Calculated properties

With r²SCAN, we obtain for tetragonal NbCuAl in I4mm an absolute value of eQV_zz/h at the copper nucleus of 7.16 MHz, a frequency of the uppermost Cu NQR line of 3.58 MHz, an EFG tensor eigenvalue Vzz for Al of -1.22 ×10²¹ V/m², an EFG asymmetry parameter η at the Al site of 0.00, an absolute value of eQV_zz/h at the aluminum nucleus of 4.31 MHz and a frequency of the uppermost Al NQR line of 1.29 MHz.